{"compound": "SrPtZn2Al", "space_group": "Imm2, No. 44", "method": "DFT (r2SCAN)", "NN Pt–Al separation [Å]": 2.49, "NN Pt–Zn separation [Å]": 2.57, "NN Sr–Zn separation [Å]": 3.28}